tetragonal Ti<sub>2</sub>AuAg<sub>3</sub> (No. 99) | PBEsol+SOC | net spin moment 0.1 μB/atom
monoclinic ordered BeGeAs<sub>0.5</sub>P<sub>1.5</sub> (11-1) surface (No. 5), terminated by As over BeGe and, on the other side, terminated by GeP over BeP | DFT (r2SCAN) | γ<sub>avg</sub> 1.06 J m-2 | empty surface state depth below E<sub>C</sub> 0.47 eV | average of the principal surface stresses (mean of both faces, tension positive) 0.6 N/m
cubic La<sub>3</sub>Cu<sub>3</sub>As<sub>4</sub> (No. 220) | DFT (r2SCAN) | elastic constant C<sub>11</sub> 152 GPa | elastic constant C<sub>12</sub> 48.7 GPa | elastic constant C<sub>44</sub> 43.8 GPa
orthorhombic Li<sub>4</sub>Sr<sub>3</sub>Sb<sub>4</sub> (No. 71) | r2SCAN+SOC (remark: The undoped crystal's own electrons and holes change the coefficient by 10 μV/K or more up to 10²⁰ per cm³ at 300 K, up to 10²¹ at 600 K and up to 10²¹ at 900 K, and the second set's often at heavier doping and lower temperature too. Those values, of which some even have their sign reversed, hang on the overlap, and on giving electrons and holes the same relaxation time. r2SCAN can close a real gap. HSE06 gives these bands no gap) | Seebeck coefficient at zero doping and T = 300 K -3 μV K⁻¹ | Seebeck coefficient at zero doping and T = 600 K -6 μV K⁻¹ | Seebeck coefficient at zero doping and T = 900 K -10 μV K⁻¹
orthorhombic ordered Sn<sub>0.25</sub>Si<sub>0.75</sub> (No. 44) | hybrid DFT (HSE06) | longest Si bond length in the first coordination shell 2.560 Å
orthorhombic MnCoB<sub>3</sub> (No. 63), u: 6.9, double counting: fixed, bands: r2scan, kelvin: 600 | r2SCAN+DMFT at 600 K with U = 6.9 eV and a fixed double counting, paramagnetic | paramagnetic DMFT band gap 0.0 eV | maximum single-axis long-lived local moment of the paramagnetic phase from DMFT 1.45 μB | largest unscreened (instantaneous) local moment along one axis within DMFT 2.28 μB
tetragonal Ag<sub>4</sub>BiF<sub>10</sub> (No. 87) | DFT (r2SCAN) | m(Ag) 0.46 μB
tetragonal Al<sub>2</sub>Pd<sub>3</sub>Zn (No. 123), cell parameters taken from Mg<sub>2</sub>Pd<sub>3</sub>Zn | hybrid DFT (HSE06) | DOS within ~0.2 eV of E<sub>F</sub> 0.348 states/eV per atom